Calculated properties

formula	symmetry	system	theory	result
Cu<sub>2</sub>Cs<sub>2</sub>Sb<sub>2</sub>Se<sub>5</sub>	P-1	-	HSE06	computed band gap 1.6 eV
Cu<sub>2</sub>AgAsS<sub>4</sub>	I-42m	-	Boltzmann equation in r2SCAN	wave-like tunneling fraction of the lattice thermal conductivity at 300 K from the Boltzmann transport equation with r2SCAN 11.46 %; r2SCAN Boltzmann-transport lattice thermal conductivity anisotropy (highest/lowest direction) at 300 K 1.27; lattice thermal conductivity along the least conductive direction at 300 K (BTE, r2SCAN) 1.06 W/(m K); ⟨Γ/ω⟩ (phonon BTE, r2SCAN, 300 K) 4.30 %; orientation-averaged phonon thermal conductivity at 300 K from r²SCAN Boltzmann transport calculations 1.25 W/(m K)
Sr4IrAg3	R-3m	-	HSE06	single-crystal elastic constant C33 64.14 GPa; single-crystal elastic constant C44 16.82 GPa; Poisson's ratio (Voigt–Reuss–Hill average) 0.296; polycrystalline longitudinal elastic wave velocity v<sub>l</sub> 2.942 km/s; transverse wave speed c<sub>T</sub> in a polycrystalline solid 1.584 km/s; Debye temperature (elastic) 172.3 K
Ga<sub>5</sub>Au<sub>2</sub>Sr	C2/m	-	r2SCAN	plasma energy ħω_p 4.93 eV; root-mean-square Fermi velocity 8.18 ×10⁵ m/s; ρλ 17.3 ×10⁻¹⁶ Ω m²; minimum plasma frequency 4.56 eV; maximum Drude plasma frequency 5.38 eV; resistivity–mean free path product along the best axis 15.6 ×10⁻¹⁶ Ω m²
Sr2Ag	C2/m	-	r2SCAN	R(450 nm) 59 %; R(550 nm) 63 %; R(633 nm) 66 %; R(650 nm) 67 %
Au<sub>2</sub>NbMg	P4/mmm	-	r2SCAN	absorption cross section per unit volume of a small sphere in water from 400 to 700 nm 18 μm²/μm³; absorption cross section per unit volume of a small sphere in water from 700 to 1350 nm 5.2 μm²/μm³
V<sub>4</sub>CrMnO<sub>12</sub>	P1	-	PBEsol+U	max. thickness-shear k² 4.8 %; maximum e<sub>31</sub>,f of a clamped film 0.64 C/m²; maximum thin-film energy harvesting figure of merit 3.4 GPa
NpU<sub>2</sub>Rb<sub>3</sub>S<sub>6</sub>	C2/m	-	r2SCAN+rVV10	number of 5f electrons per neptunium atom in filled states 4.1; Np 5f-band center vs. E<sub>F</sub> (occupied states) -1.35 eV; number of 3p electrons per sulfur atom in filled states 4.7; S 3p-band center vs. E<sub>F</sub> (occupied states) -3.86 eV
C<sub>12</sub>H<sub>8</sub>Cl<sub>2</sub>N<sub>4</sub>Pd	P2<sub>1</sub>/c	-	r2SCAN+rVV10 shifted to the HSE06 gap	static index of refraction (electronic only) 1.83; electronic dielectric constant 3.35; 589 nm refractive index 1.89; long-wavelength refractive-index anisotropy 0.388; birefringence value (Δn) at λ = 589 nm 0.445; Abbe number (ν<sub>d</sub>) 17
HgAg<sub>2</sub>GeSeS<sub>3</sub>	Cm	-	r2SCAN	average Ag Bader charge 0.42 e; average Hg Bader charge 0.57 e; average Ge Bader charge 1.32 e; average Se Bader charge -0.53 e; average S Bader charge -0.73 e
BaCoRuGe2	I-4m2	-	r2SCAN	number of 4s electrons per germanium atom in filled states 1.5; Ge 4s-band center vs. E<sub>F</sub> (occupied states) -8.76 eV; number of 4p electrons per germanium atom in filled states 3.1; Ge 4p-band center vs. E<sub>F</sub> (occupied states) -2.86 eV
WO<sub>3</sub>	P6<sub>3</sub>/m	-	r2SCAN+U	shear modulus G 33 GPa; elastic modulus (E) 81 GPa
PuCa<sub>5</sub>Te<sub>6</sub>	C2/m	-	r2SCAN+rVV10	magnetic moment 0.5 Bohr magnetons per atom
SnHg<sub>2</sub>SiSb<sub>4</sub>	I-4	-	LDA	enthalpy of formation 0.1 eV atom⁻¹
CaPd6Sb4	P-6m2	-	r2SCAN	interband ε<sub>2</sub> at 0.5 eV 87; interband ε<sub>2</sub> at 0.75 eV 64; interband ε<sub>2</sub> at 1 eV 34; interband ε<sub>2</sub> at 1.25 eV 27; interband ε<sub>2</sub> at 1.5 eV 18; interband ε<sub>2</sub> at 2 eV 12
gamma-BiB<sub>3</sub>O<sub>6</sub>	P2<sub>1</sub>/c	neodymium substituting for bismuth (Nd<sub>Bi</sub>), in the growth limit that most favours this defect	r2SCAN with HSE06 band edges	formation energy at the VBM for charge state 0 0.15 eV